DFT results

Within r²SCAN, lithium holmium bismuth antimonide (Li3HoBiSb) (space group P3m1, no. 156) (remark: 4f levels left out) is found to have an energy above hull (E_hull) of 1 meV per atom, a N(E_F) of 0.014 per eV per atom, a γ_bare of 0.18 mJ/(mol K²), a ρ_calc of 6.58 g cm⁻³ and an E_form (SOC) of -0.863 eV/atom.

lanthanum nickel bromide (La4NiBr5) (space group Immm, no. 71) was studied in r2SCAN+rVV10, where its energy above hull (E_hull) equals 17 meV per atom, its crystal binding energy relative to isolated atoms equals 4.56 eV/atom, its N(E_F) equals 0.31 per eV per atom, its γ_bare equals 7.2 mJ/(mol K²) and its ρ_calc equals 5.57 g cm⁻³.